First-principles data

Q: What does DFT-r2SCAN give for a triclinic AlNiCo3Si3(210) slab (P1) (no spin)?
A: The surface energy is 2.15 J/m2.

Task: estimate the r²SCAN+rVV10 result for an orthorhombic MoYB4(010) slab (Pbam).
Answer: surface energy 3.04 J/m2

Task: estimate the DFT-r2SCAN result for a tetragonal zinc silicate(100) slab (I-42m) (terminated by 2 O, with Zn2Si beneath).
Answer: surface energy 1.01 J/m2

Task: estimate the r²SCAN+rVV10 result for a CsCl-type TlCa(221) slab (Pm-3m).
Answer: surface energy 0.87 J/m2

Task: estimate the DFT-r2SCAN result for a monoclinic Ti3Ba3O8(112) slab (C2/m).
Answer: surface energy 0.87 J/m2

Task: estimate the DFT-r2SCAN result for a rhombohedral Tc3H(10-17) slab (R-3c).
Answer: surface energy 2.83 J/m2

Q: What does DFT-r2SCAN give for the (10-11) surface of CaZrO3 (R-3) (9.2 Å film)?
A: The surface energy is 1.36 J/m2.

Q: What does DFT-r2SCAN give for a hexagonal RuV3Zr2(10-11) slab (P6_3/mmc)?
A: The surface energy is 2.51 J/m2.

Q: What does DFT-r2SCAN give for a zinc-blende indium nitride(111) slab?
A: The surface energy is 2.16 J/m2.

Q: What does DFT-r2SCAN give for a tetragonal Sc11Si10(110) slab (I4/mmm) (terminated by half a layer of Si, with 2 Si and ScSi2 beneath)?
A: The surface energy is 1.52 J/m2.

Q: What does SOGGA give for an orthorhombic Ga6NiCo5(010) slab (Cmmm) (12.0 Å film) (remark: doubtful: it includes the strain energy of another functional's geometry)?
A: The surface energy is 1.75 J/m2.

Q: What does DFT-r2SCAN give for a monoclinic Ag2GeS3(021) slab (Cc) (remark: may be polar)?
A: The surface energy is 0.38 J/m2.

Q: What does DFT-r2SCAN give for the (321) surface of Ti2Si (I4/mcm)?
A: The surface energy is 2.52 J/m2.

Q: What does DFT-r2SCAN give for an eta-carbide-type Cu3Ti3O(110) slab?
A: The surface energy is 1.96 J/m2.

Q: What does DFT-PBEsol give for a cubic AlNi2Sc(210) slab (Fm-3m) (no spin)?
A: The surface energy is 2.04 J/m2.

Task: estimate the DFT-r2SCAN result for an orthorhombic GaMgF5(001) slab (C222_1) (terminated by half a layer of F, with F beneath).
Answer: surface energy 0.81 J/m2